Li3DySb2 (P-3m1) by r²SCAN with HSE06 band edges -> n-type doping limit below the CBM -0.62 eV